Calculated properties

Formula  Symmetry  Functional  Calculated VBM–CBM gap [eV]
RbPuVCl$_6$  P$\bar{3}$1c, no. 163  r²SCAN+U  1.5